{"formula": "ZnIn2Te2Se2", "sg": "P1", "xc": "r2SCAN+rVV10", "F_vib(50 K) [meV per atom]": 22, "F_vib(100 K) [meV per atom]": 15, "F_vib(200 K) [meV per atom]": -11, "F_vib(298 K) [meV per atom]": -50, "F_vib(600 K) [meV per atom]": -210, "F_vib(1000 K) [meV per atom]": -483}
{"formula": "C5H12ClNO2", "sg": "P2_1", "xc": "r2SCAN+rVV10", "F_vib(50 K) [meV per atom]": 233, "F_vib(100 K) [meV per atom]": 231, "F_vib(200 K) [meV per atom]": 225, "F_vib(298 K) [meV per atom]": 216, "F_vib(600 K) [meV per atom]": 170, "F_vib(1000 K) [meV per atom]": 74}
{"formula": "HgC3NH4Cl2", "sg": "P-1", "xc": "r2SCAN+rVV10", "F_vib(50 K) [meV per atom]": 170, "F_vib(100 K) [meV per atom]": 167, "F_vib(200 K) [meV per atom]": 155, "F_vib(298 K) [meV per atom]": 138, "F_vib(600 K) [meV per atom]": 60, "F_vib(1000 K) [meV per atom]": -85}
{"formula": "CdIn4P4S", "sg": "R3m", "xc": "r2SCAN+rVV10", "F_vib(50 K) [meV per atom]": 36, "F_vib(100 K) [meV per atom]": 32, "F_vib(200 K) [meV per atom]": 12, "F_vib(298 K) [meV per atom]": -17, "F_vib(600 K) [meV per atom]": -149, "F_vib(1000 K) [meV per atom]": -383}
{"formula": "MgZnSeS", "sg": "P3m1", "xc": "r²SCAN", "F_vib(50 K) [meV per atom]": 36, "F_vib(100 K) [meV per atom]": 33, "F_vib(200 K) [meV per atom]": 15, "F_vib(298 K) [meV per atom]": -12, "F_vib(600 K) [meV per atom]": -139, "F_vib(1000 K) [meV per atom]": -365}
{"formula": "TaNiTe5", "sg": "Cmcm", "xc": "r2SCAN+rVV10", "F_vib(50 K) [meV per atom]": 23, "F_vib(100 K) [meV per atom]": 17, "F_vib(200 K) [meV per atom]": -7, "F_vib(298 K) [meV per atom]": -44, "F_vib(600 K) [meV per atom]": -198, "F_vib(1000 K) [meV per atom]": -463}
{"formula": "SrTa4O11", "sg": "P6_322", "xc": "r²SCAN", "F_vib(50 K) [meV per atom]": 69, "F_vib(100 K) [meV per atom]": 67, "F_vib(200 K) [meV per atom]": 58, "F_vib(298 K) [meV per atom]": 41, "F_vib(600 K) [meV per atom]": -45, "F_vib(1000 K) [meV per atom]": -215}
{"formula": "BeZnSn2As4", "sg": "I-42m", "xc": "r²SCAN", "F_vib(50 K) [meV per atom]": 36, "F_vib(100 K) [meV per atom]": 32, "F_vib(200 K) [meV per atom]": 13, "F_vib(298 K) [meV per atom]": -15, "F_vib(600 K) [meV per atom]": -145, "F_vib(1000 K) [meV per atom]": -376}
{"formula": "K2ReF6 (potassium hexafluororhenate(IV))", "sg": "P-3m1", "xc": "r²SCAN", "F_vib(50 K) [meV per atom]": 44, "F_vib(100 K) [meV per atom]": 40, "F_vib(200 K) [meV per atom]": 22, "F_vib(298 K) [meV per atom]": -5, "F_vib(600 K) [meV per atom]": -128, "F_vib(1000 K) [meV per atom]": -348}
{"formula": "La2W3O12", "sg": "C2/c", "xc": "r²SCAN", "F_vib(50 K) [meV per atom]": 68, "F_vib(100 K) [meV per atom]": 66, "F_vib(200 K) [meV per atom]": 53, "F_vib(298 K) [meV per atom]": 34, "F_vib(600 K) [meV per atom]": -62, "F_vib(1000 K) [meV per atom]": -243}
{"formula": "Hf", "sg": "P63/mmc", "xc": "r²SCAN", "F_vib(50 K) [meV per atom]": 16, "F_vib(100 K) [meV per atom]": 9, "F_vib(200 K) [meV per atom]": -21, "F_vib(298 K) [meV per atom]": -63, "F_vib(600 K) [meV per atom]": -236, "F_vib(1000 K) [meV per atom]": -526}
{"formula": "TaZn2", "sg": "P6_3/mmc", "xc": "r²SCAN", "F_vib(50 K) [meV per atom]": 30, "F_vib(100 K) [meV per atom]": 27, "F_vib(200 K) [meV per atom]": 9, "F_vib(298 K) [meV per atom]": -20, "F_vib(600 K) [meV per atom]": -153, "F_vib(1000 K) [meV per atom]": -388}
{"formula": "Cr2(SO4)3 (chromium(III) sulfate)", "sg": "R-3", "xc": "r2SCAN+U", "F_vib(50 K) [meV per atom]": 99, "F_vib(100 K) [meV per atom]": 98, "F_vib(200 K) [meV per atom]": 91, "F_vib(298 K) [meV per atom]": 79, "F_vib(600 K) [meV per atom]": 10, "F_vib(1000 K) [meV per atom]": -131}
{"formula": "ScNi2Al", "sg": "Fm-3m", "xc": "r²SCAN", "F_vib(50 K) [meV per atom]": 37, "F_vib(100 K) [meV per atom]": 35, "F_vib(200 K) [meV per atom]": 20, "F_vib(298 K) [meV per atom]": -5, "F_vib(600 K) [meV per atom]": -124, "F_vib(1000 K) [meV per atom]": -341}
{"formula": "BiGaRuO6", "sg": "P4_2nm", "xc": "r²SCAN", "F_vib(50 K) [meV per atom]": 67, "F_vib(100 K) [meV per atom]": 66, "F_vib(200 K) [meV per atom]": 57, "F_vib(298 K) [meV per atom]": 42, "F_vib(600 K) [meV per atom]": -42, "F_vib(1000 K) [meV per atom]": -208}
{"formula": "CaGe2O5", "sg": "Pbam", "xc": "r²SCAN", "F_vib(50 K) [meV per atom]": 76, "F_vib(100 K) [meV per atom]": 75, "F_vib(200 K) [meV per atom]": 69, "F_vib(298 K) [meV per atom]": 57, "F_vib(600 K) [meV per atom]": -16, "F_vib(1000 K) [meV per atom]": -166}
{"formula": "Au", "sg": "Fm-3m", "xc": "r²SCAN", "F_vib(50 K) [meV per atom]": 13, "F_vib(100 K) [meV per atom]": 4, "F_vib(200 K) [meV per atom]": -31, "F_vib(298 K) [meV per atom]": -78, "F_vib(600 K) [meV per atom]": -266, "F_vib(1000 K) [meV per atom]": -576}
{"formula": "NiNb2O6 (nickel niobate)", "sg": "P321", "xc": "r2SCAN+U", "F_vib(50 K) [meV per atom]": 70, "F_vib(100 K) [meV per atom]": 69, "F_vib(200 K) [meV per atom]": 61, "F_vib(298 K) [meV per atom]": 47, "F_vib(600 K) [meV per atom]": -33, "F_vib(1000 K) [meV per atom]": -194}
{"formula": "MnPtAsO6", "sg": "C2/c", "xc": "r2SCAN+U", "F_vib(50 K) [meV per atom]": 76, "F_vib(100 K) [meV per atom]": 76, "F_vib(200 K) [meV per atom]": 69, "F_vib(298 K) [meV per atom]": 56, "F_vib(600 K) [meV per atom]": -17, "F_vib(1000 K) [meV per atom]": -168}
{"formula": "PdAs2O6 (palladium metaarsenate)", "sg": "P-31m", "xc": "r²SCAN", "F_vib(50 K) [meV per atom]": 80, "F_vib(100 K) [meV per atom]": 79, "F_vib(200 K) [meV per atom]": 73, "F_vib(298 K) [meV per atom]": 60, "F_vib(600 K) [meV per atom]": -11, "F_vib(1000 K) [meV per atom]": -160}
{"formula": "Cu3NbTe2S2", "sg": "Cmm2", "xc": "r²SCAN", "F_vib(50 K) [meV per atom]": 31, "F_vib(100 K) [meV per atom]": 27, "F_vib(200 K) [meV per atom]": 6, "F_vib(298 K) [meV per atom]": -25, "F_vib(600 K) [meV per atom]": -163, "F_vib(1000 K) [meV per atom]": -405}
{"formula": "ordered ZnTe0.5Se0.5", "sg": "R3m", "xc": "r2SCAN+rVV10", "F_vib(50 K) [meV per atom]": 25, "F_vib(100 K) [meV per atom]": 20, "F_vib(200 K) [meV per atom]": -4, "F_vib(298 K) [meV per atom]": -38, "F_vib(600 K) [meV per atom]": -188, "F_vib(1000 K) [meV per atom]": -447}
{"formula": "K3GeO3(NH2)", "sg": "P-1", "xc": "r²SCAN", "F_vib(50 K) [meV per atom]": 106, "F_vib(100 K) [meV per atom]": 103, "F_vib(200 K) [meV per atom]": 91, "F_vib(298 K) [meV per atom]": 71, "F_vib(600 K) [meV per atom]": -23, "F_vib(1000 K) [meV per atom]": -198}
{"formula": "AgHg2PO4", "sg": "Pbam", "xc": "r²SCAN", "F_vib(50 K) [meV per atom]": 63, "F_vib(100 K) [meV per atom]": 59, "F_vib(200 K) [meV per atom]": 41, "F_vib(298 K) [meV per atom]": 15, "F_vib(600 K) [meV per atom]": -101, "F_vib(1000 K) [meV per atom]": -308}